## Ga4Sb3As (Cm, #8)
DFT (LDA) results
unit-cell volume: 421.8 Å³
number of formula units Z: 2

## PdPtSi (P4/nmm, #129)
DFT (r2SCAN) results
volume of the unit cell: 92.58 Å³
number of atoms in the cell: 6

## C3H6S (P2_1/c, #14)
r²SCAN+D3(BJ) results
volume of the conventional unit cell: 395.4 Å³
number of formula units Z: 4

## PbO (Pmn21)
rev-vdW-DF2 results
unit cell volume (4 atoms): 77.24 Å³

## Ta2Ni3Ir (R-3m, #166)
DFT (r2SCAN) results
volume of the unit cell (hexagonal axes): 241.6 Å³
number of formula units Z: 3

## PtAuAg2 (R-3m)
PET-OMat-S (machine-learned potential) results
unit-cell volume (hexagonal axes, 12 atoms): 204.6 Å³

## NbAgCo3Ni (R3m)
BEEF-vdW results
remark: doubtful
cell volume (hexagonal axes, 18 atoms): 233.7 Å³

## GeS (P2_13, #198)
PET-MAD-S 1.6 (machine-learned potential) results
volume of the conventional unit cell: 185.1 Å³
number of atoms in the cell: 8

## Nb2VCuAu (I4mm)
hybrid DFT (HSE06) results
cell volume V: 156.0 Å³
number of formula units Z: 2
volume per atom: 15.60 Å³

## Zr2Cr3Ir (R-3m)
SevenNet-l3i5 (machine-learned potential) results
cell volume V (hexagonal axes, 18 atoms): 282.1 Å³

## Li2ThTe3 (R-3)
r²SCAN+rVV10 results
unit-cell volume (hexagonal axes): 1056 Å³
number of formula units Z: 6
volume per atom: 29.34 Å³

## VPdGa (P6_3/mmc, #194)
hybrid DFT (HSE06) results
remark: not the ground state; doubtful
unit cell volume: 84.33 Å³
number of formula units Z: 2

## Zr3Se4 (C2/m, #12)
DFT-PBEsol results
unit cell volume: 306.8 Å³
number of formula units Z: 2

## YIrGa3 (Pm-3m, #221)
DFT (r2SCAN) results
unit cell volume: 260.9 Å³
number of formula units Z: 3

## NbReP (Pnma, #62)
DFT-PBE results
volume of the unit cell (12 atoms): 177.2 Å³

## Al2SiSe (I-42d, #122)
rSCAN results
cell volume: 374.0 Å³
number of atoms in the cell: 16
volume per atom: 23.37 Å³

## KO2Cl (C2/c, #15)
hybrid DFT (HSE06) results
volume of the unit cell (Z = 4): 346.2 Å³
volume per atom: 21.64 Å³

## FeB-type HfB (Pnma, #62)
r²SCAN+rVV10 results
volume of the conventional unit cell: 102.6 Å³
number of formula units Z: 4

## YNbSn (P4/nmm, #129)
MACE-MPA-0 (machine-learned potential) results
unit cell volume: 147.0 Å³
number of formula units Z: 2

## Rb2NaMnH6 (P-3m1, #164)
SevenNet-0 (machine-learned potential) results
cell volume (Z = 1): 180.9 Å³

## SnGe5 (Imm2)
DFT-PBEsol results
cell volume: 296.7 Å³
number of formula units Z: 2

## Ti2AlBi (Pmma, #51)
DFT-PBE results
unit cell volume: 153.2 Å³
number of formula units Z: 2

## In2AlAsSb2 (P3m1)
r²SCAN+rVV10 results
conventional cell volume: 184.2 Å³
number of atoms in the cell: 6

## Li3PaSe4 (P2/c, #13)
DFT (r2SCAN) results
volume of the unit cell (Z = 2): 355.8 Å³
volume per atom: 22.24 Å³